First-principles data

CuO3Sn2 (P2_1), non-spin-polarized by r²SCAN+rVV10 → volume 13 Å^3/atom
Al2AuLaMg (Imm2) by r2SCAN meta-GGA → g(EF) 0.49 per eV per atom
Be3Cd4O12SeSi3 (P-43n) by r2SCAN meta-GGA → first moment of the normalized cadmium partial phonon density of states 121 cm⁻¹, first moment of the normalized beryllium partial phonon density of states 666 cm⁻¹, first moment of the normalized silicon partial phonon density of states 593 cm⁻¹, first moment of the normalized oxygen partial phonon density of states 511 cm⁻¹, first moment of the normalized selenium partial phonon density of states 156 cm⁻¹
C8H10N2 (P2_1/c) by r²SCAN+rVV10 → avg. on-site spring constant k of C 811 N/m, avg. on-site spring constant k of H 226 N/m, avg. on-site spring constant k of N 645 N/m